## Cd3Gd [P6_3/mmc, No. 194]
HSEsol results
density of states within about 0.2 eV of the Fermi level: 0.440 states/eV per atom
spin polarisation near the Fermi level: -13.23 %
largest spin moment on one atom: 7.226 μB

## Ir3Pt [R-3m, No. 166]
PBEsol results
density of states within about 0.2 eV of the Fermi level: 1.091 states/eV per atom
mean Fermi velocity: 5.227 10⁵ m/s

## HfPt [Pmma, No. 51]
r2SCAN results
density of states within about 0.2 eV of the Fermi level: 0.643 states/eV per atom
mean Fermi velocity: 4.571 10⁵ m/s

## CInNbTa [P-3m1, No. 164]
LDA results
density of states within about 0.2 eV of the Fermi level: 0.436 states/eV per atom

## InO4W [Cmmm, No. 65]
r2SCAN results
density of states within about 0.2 eV of the Fermi level: 0.183 states/eV per atom

## MnMoTe4 [P-3m1, No. 164]
r2SCAN+rVV10 results
density of states within about 0.2 eV of the Fermi level: 0.424 states/eV per atom
spin polarisation near the Fermi level: 54.54 %
largest spin moment on one atom: 3.551 μB

## CuEuOSe [P4/nmm, No. 129], (100) face, 5.9 Å film
PBEsol results
density of states within about 0.2 eV of the Fermi level: 1.546 states/eV per atom
spin polarisation near the Fermi level: 86.56 %
largest spin moment on one atom: 6.220 μB

## Cu2GaInTi2 [P-6m2, No. 187]
HSE06 results
density of states within about 0.2 eV of the Fermi level: 0.524 states/eV per atom

## AlNZr3 [Cmcm, No. 63], +1% uniaxial strain along [010]
r2SCAN+rVV10 results
density of states within about 0.2 eV of the Fermi level: 0.530 states/eV per atom
energy relative to the unstrained cell: 0.958 meV/atom
uniaxial stress, positive in tension: 1.754 GPa

## Ba4Mg3Zn [P4/mmm]
r2SCAN results
density of states within about 0.2 eV of the Fermi level: 0.812 states/eV per atom

## IrNiY2 [Amm2, No. 38]
TM results
density of states within about 0.2 eV of the Fermi level: 0.687 states/eV per atom
mean Fermi velocity: 3.609 10⁵ m/s

## ZrAg6Al [P4/mmm]
PBEsol results
density of states within about 0.2 eV of the Fermi level: 0.435 states/eV per atom
elastic constant C11: 192.6 GPa
elastic constant C12: 41.35 GPa
elastic constant C13: 108.0 GPa
elastic constant C33: 159.9 GPa
elastic constant C44: 47.57 GPa

## Al3CuLu2 [P3m1, No. 156]
rev-vdW-DF2 results
density of states within about 0.2 eV of the Fermi level: 0.478 states/eV per atom

## Pd3Sn [Pmmn, No. 59], on the lattice of Cu3Sn
vdW-DF2 results
remark: doubtful: it relaxed to a cell whose proportions differ from the given one's by over 8%
density of states within about 0.2 eV of the Fermi level: 0.380 states/eV per atom

## Al5CoIr4 [P4/mmm, No. 123], (110) face, 8.4 Å film
r2SCAN results
density of states within about 0.2 eV of the Fermi level: 0.395 states/eV per atom
spin polarisation near the Fermi level: -12.51 %

## C2Ta3 [R-3c, No. 167], (10-11) face, 9.0 Å film
LDA results
density of states within about 0.2 eV of the Fermi level: 0.548 states/eV per atom

## MnPdSi2Y, (100) slab, about 8 Å thick, with Cu for the outermost Mn
HSE06 results
density of states within about 0.2 eV of the Fermi level: 0.386 states/eV per atom
spin polarisation near the Fermi level: 2.06 %
largest spin moment on one atom: 3.812 μB

## SrLaAg2Si2 [P-3m1], on the lattice of SrLaAg2Ge2
MS-PBEl results
density of states within about 0.2 eV of the Fermi level: 0.487 states/eV per atom

## BiTeO [I4/mmm]
SG4 results
density of states within about 0.2 eV of the Fermi level: 0.137 states/eV per atom

## Ca2CuO3 [Immm], +2% biaxial strain in the (100) plane
HSE06 results
density of states within about 0.2 eV of the Fermi level: 0.089 states/eV per atom
energy relative to the unstrained cell: 10.98 meV/atom
mean in-plane stress, positive in tension: 6.783 GPa

## HfIn2N3 [P-3m1, No. 164]
WC results
density of states within about 0.2 eV of the Fermi level: 0.301 states/eV per atom

## FeRe3 [P6_3/mmc, No. 194]
PBEsol results
density of states within about 0.2 eV of the Fermi level: 1.007 states/eV per atom
spin polarisation near the Fermi level: 0.72 %

## MgZr3N [Pm-3m]
N12 results
density of states within about 0.2 eV of the Fermi level: 0.455 states/eV per atom
shear modulus (Hill average): 87.26 GPa
Young's modulus (Hill average): 215.8 GPa
elastic constant C11: 243.6 GPa
elastic constant C12: 83.15 GPa
elastic constant C44: 92.27 GPa

## Ti3S2Se4 [P3m1], -1% biaxial strain in the (0001) plane
HSE06+D3(BJ) results
density of states within about 0.2 eV of the Fermi level: 0.132 states/eV per atom
energy relative to the unstrained cell: 2.132 meV/atom
mean in-plane stress, positive in tension: -1.686 GPa

## As2CdSn [Cm, No. 8]
HSE06 results
density of states within about 0.2 eV of the Fermi level: 0.058 states/eV per atom

## Pt5SbSc [P4/mmm, No. 123]
PBEsol+SOC results
density of states within about 0.2 eV of the Fermi level: 0.177 states/eV per atom

## antiperovskite Cu4N [Pm-3m]
r2SCAN+SOC results
density of states within about 0.2 eV of the Fermi level: 0.334 states/eV per atom

## Cd3Ni2 [P-3m1, No. 164], on the lattice of Pd2Cd3
r2SCAN results
density of states within about 0.2 eV of the Fermi level: 0.616 states/eV per atom

## BaF2Sr [R-3m, No. 166]
BLYP results
density of states within about 0.2 eV of the Fermi level: 0.249 states/eV per atom
mean Fermi velocity: 2.823 10⁵ m/s
shear modulus (Hill average): 14.76 GPa
Young's modulus (Hill average): 39.03 GPa
elastic constant C11: 59.09 GPa
elastic constant C12: 26.56 GPa

## HfSi4V2W [Pmm2, No. 25]
optB88-vdW results
density of states within about 0.2 eV of the Fermi level: 0.662 states/eV per atom

## Al4As4PSb [R3m, No. 160]
SCAN results
density of states within about 0.2 eV of the Fermi level: 0.313 states/eV per atom

## HfMoS3Te [P3m1, No. 156], on the lattice of HfZrS3Te
r2SCAN+rVV10 results
remark: doubtful: the average over energy may be far from the value at the Fermi level itself, and can even change the other way
density of states within about 0.2 eV of the Fermi level: 0.568 states/eV per atom